First-principles data

Calculations on Al$_2$Ir$_2$MnTi$_2$Mg (space group P-4m2) with r²SCAN yield a calculated band gap with SOC of 0.00 eV. With r²SCAN, we obtain for Pt$_2$V$_3$Nb$_3$ (space group R32) a niobium electric field gradient (V$_{zz}$) of 7.63 ×10²¹ V/m², a (V$_{xx}$ − V$_{yy}$)/V$_{zz}$ at the Nb site of 0.05, a magnitude of C$_Q$(Nb) of 59.0 MHz, a highest Nb NQR frequency of 9.84 MHz, a vanadium electric field gradient (V$_{zz}$) of 1.58 ×10²¹ V/m² and a (V$_{xx}$ − V$_{yy}$)/V$_{zz}$ at the V site of 0.20. With rev-vdW-DF2, we obtain for TaHf$_3$Se$_7$Te (space group P3m1) a volume of 24.7 Å³/atom. With r²SCAN+rVV10, we obtain for BaLaCuTeSe2 (space group Cmcm) (remark: elastically unstable) a C$_{11}$ of 96.1 GPa, a C$_{12}$ of 29.0 GPa, a C$_{13}$ of 13.5 GPa, a C$_{22}$ of 47.5 GPa, a C$_{23}$ of 23.4 GPa and a C$_{33}$ of 74.0 GPa. With r²SCAN, we obtain for a (10-14)-oriented Al$_3$Ca surface (space group R-3m) a specific surface energy of 0.90 J/m2. Calculations on BeCd3S2Te2 (space group Fmm2) with PET-OMAD-S (machine-learned potential) yield a softest optical mode frequency at q = 0 (negative if unstable) of 45.61 cm⁻¹. With HSE06, we obtain for PuAgNaCl$_5$ (space group C2/c) a calculated minimum vertical gap between the valence and conduction bands of 3.38 eV. With r²SCAN+rVV10 shifted to the HSE06 gap, we obtain for CsNaSiS3 (space group P-1) an absorption threshold for vertical transitions at α = 1 μm⁻¹ of 4.36 eV, a calculated offset of the absorption onset above the band gap of 0.15 eV, an absorption threshold for vertical transitions at α = 10 μm⁻¹ of 4.97 eV, a 589 nm absorption coefficient due to k-conserving transitions of 0.00 per μm and a photovoltaic efficiency limit of a 0.5 μm film from direct optical transitions of 0.0 %. Calculations on In$_2$AlBNP$_3$ (space group Cm) with SCAN0 (remark: doubtful: it includes the strain energy of another functional's geometry) yield an enthalpy of mixing ΔH$_{mix}$ from the Cm end members Al$_3$BNP$_3$ and In$_3$BNP$_3$ of -46.75 meV atom⁻¹. With r²SCAN+U, we obtain for ZrNiF$_6$ (space group R-3) (remark: without LO-TO splitting) an ω$_{max}$(Γ) of 644 cm⁻¹. With HSE06, we obtain for the nitrogen–sulfur complex (NO–SO) in alpha-quartz SiO$_2$ (space group P3$_2$21) an association energy (N$_\text{O}^{0}$ + S$_\text{O}^{+}$ → (N$_\text{O}$–S$_\text{O}$)$^{+}$, > 0 is attractive) of 1.80 eV, an association energy (N$_\text{O}^{0}$ + S$_\text{O}^{0}$ → (N$_\text{O}$–S$_\text{O}$)$^{0}$, > 0 is attractive) of 0.20 eV and an association energy (N$_\text{O}^{-}$ + S$_\text{O}^{0}$ → (N$_\text{O}$–S$_\text{O}$)$^{-}$, > 0 is attractive) of 0.22 eV. Calculations on RuTeSe (space group P2$_1$3) with AMSET without the carriers' screening of phonons (r²SCAN's bands fitted to HSE06's, with spin-orbit coupling) yield an AMSET-calculated hole mobility μ$_h$ at 600 K of 17 cm² V⁻¹ s⁻¹, a p-type PF_max (AMSET, 600 K) of 45.2 μW/(cm K²), an AMSET-predicted Seebeck coefficient α at n$_h$ = 10¹⁹ cm⁻³ and T = 600 K of 565 μV/K, a ZT_max (p-type, T = 600 K, κ$_{ph}$ assumed) of 1.48, an AMSET hole mobility along the second-best axis at 600 K of 17 cm² V⁻¹ s⁻¹ and a hole POP scattering rate at 600 K (undoped crystal) of 46.5 per ps. Calculations on Ge$_4$RuP$_4$ (space group P1) with r²SCAN yield a volume of 18.1 Å³/atom. Calculations on Ba5Rh14B10 (space group Fmmm) with r²SCAN yield a calculated bandgap of 0.00 eV. With HSE06, we obtain for hydrogen in an interstitial position (H$_\text{i}$) in CdAg$_2$GeTeSe$_3$ (space group Cm) an ε(+/0) − E$_v$ of 0.69 eV and an E$_c$ − ε(+/0) of 0.01 eV. With r²SCAN+rVV10 with HSE06 band edges, we obtain for the TiSi$_2$(021) [Cmcm]/cubic ZnS(110) interface (remark: this method failed a lab check: a barrier's change between two metals on one substrate) a Schottky barrier to the conduction band of 1.14 eV and a Schottky barrier to the valence band of 2.27 eV.